Computed values

Task: estimate the r2SCANh result for Zn8Ga15SbO32 (R-3m, rhombohedral).
Answer: volume of the conventional unit cell (hexagonal axes, 168 atoms) 1759 Å³

Task: estimate the PBE result for Ir2RuPtSi8 (Pmm2, orthorhombic).
Answer: unit cell volume 188.1 Å³ and number of formula units Z 1

Task: estimate the r2SCAN+rVV10 result for Tl2ZnSnTe4 (I-42m, tetragonal).
Answer: cell volume 504.8 Å³ and number of atoms in the cell 16

Q: What does r2SCAN give for alpha-sodium aluminium hydride?
A: The cell volume V (24 atoms) is 271.2 Å³.

Q: What does PBE give for InAlBN3 (P3m1, trigonal)?
A: The conventional cell volume is 129.4 Å³, the number of atoms in the cell is 12 and the volume per atom is 10.78 Å³.

Q: What does r2SCAN give for MgTaN2 (I4_1/amd, tetragonal)?
A: The cell volume V (16 atoms) is 162.6 Å³.

Q: What does r2SCAN0 give for chalcopyrite AISe (I-42d, tetragonal)?
A: The conventional cell volume is 444.1 Å³ and the number of atoms in the cell is 16.

Q: What does r2SCANh give for Ca32Ti7WN32 (P1, triclinic)?
A: The unit cell volume (Z = 1) is 1133 Å³.

Q: What does PET-OMat-S (machine-learned potential) give for Pb4SnS2Te3 (C2/m, monoclinic)?
A: The unit cell volume (20 atoms) is 632.6 Å³.

Q: What does r2SCAN+U+rVV10 give for MgMn4Cr2O12 (C2)?
A: The unit-cell volume is 406.2 Å³ and the number of formula units Z is 2.

Q: What does PBEsol give for Ag4AlGa3Te8 (P1, triclinic)?
A: The unit cell volume is 461.9 Å³ and the number of atoms in the cell is 16.

Q: What does r2SCAN give for EuCuIn4 (Cmcm, orthorhombic)?
A: The cell volume V (Z = 4) is 563.3 Å³ and the volume per atom is 23.47 Å³.

Task: estimate the r2SCAN result for hafnium diarsenide (Pnma, orthorhombic).
Answer: unit cell volume 224.9 Å³ and number of formula units Z 4

Q: What does r2SCAN+D4 give for TlAgSe2 (P-31m)?
A: The unit cell volume (24 atoms) is 667.2 Å³.

Q: What does r2SCAN give for Na2CaGeO4 (Pmn2_1, orthorhombic)?
A: The cell volume (Z = 2) is 237.0 Å³.

Q: What does PET-OMAD-S (machine-learned potential) give for rock-salt lanthanum monophosphide?
A: The unit cell volume is 215.4 Å³, the number of atoms in the cell is 8 and the volume per atom is 26.93 Å³.

Q: What does r2SCAN give for GaAlV2O8 (Cm, monoclinic)?
A: The volume of the conventional unit cell is 263.3 Å³ and the number of formula units Z is 2.

Task: estimate the r2SCAN result for Hf2TiRh (P4/mmm, tetragonal).
Answer: conventional cell volume 73.76 Å³, number of formula units Z 1 and volume per atom 18.44 Å³

Task: estimate the r2SCAN result for silicon(IV) oxide (Ama2, orthorhombic).
Answer: unit cell volume 361.4 Å³ and number of atoms in the cell 24

Q: What does r2SCAN-L give for MgTa2Ti (P4/mmm, tetragonal)?
A: The cell volume V is 73.43 Å³ and the number of formula units Z is 1.

Q: What does PBEsol give for ordered InP0.5Sb0.5 (R3m, rhombohedral)?
A: The volume of the unit cell (hexagonal axes) is 715.8 Å³ and the number of atoms in the cell is 24.

Q: What does r2SCAN+rVV10 give for InAlSe3 (P6_1, hexagonal)?
A: The unit cell volume (Z = 6) is 797.1 Å³.

Q: What does r2SCAN give for Fe6CoRhPt (P-3m1, trigonal)?
A: The conventional cell volume is 227.7 Å³ and the number of atoms in the cell is 18.

Task: estimate the PBEsol+D3(BJ) result for RbBaBr3 (Pmmn, orthorhombic).
Answer: unit-cell volume 364.3 Å³ and number of atoms in the cell 10